DFT results

- ordered Hf$_{0.5}$Ti$_{0.5}$Sn (space group P4/mmm): optB88-vdW (remark: doubtful: the cell is unstable against strain in DFT) elastic constant C$_{11}$ 77.92 GPa, elastic constant C$_{12}$ 123.5 GPa, elastic constant C$_{13}$ 70.58 GPa, elastic constant C$_{33}$ 141.3 GPa, elastic constant C$_{44}$ 19.51 GPa
- Cs$_2$KMnF$_6$ (space group Fm$\bar{3}$m): PBE+U (remark: in the listed cell's axes, as a mean over any domains of the calculated I4/mmm structure) elastic constant C$_{11}$ 56.4 GPa, elastic constant C$_{12}$ 17.7 GPa, elastic constant C$_{13}$ 17.7 GPa, elastic constant C$_{33}$ 56.4 GPa, elastic constant C$_{44}$ 12.8 GPa, elastic constant C$_{66}$ 12.8 GPa
- inverse spinel NiFe2O4 (space group Imma): LAK (remark: in the model cell's axes, which needn't be the real crystal's) elastic constant C$_{11}$ 302 GPa, elastic constant C$_{12}$ 114 GPa, elastic constant C$_{13}$ 142 GPa, elastic constant C$_{33}$ 274 GPa, elastic constant C$_{44}$ 84.8 GPa, elastic constant C$_{66}$ 56.9 GPa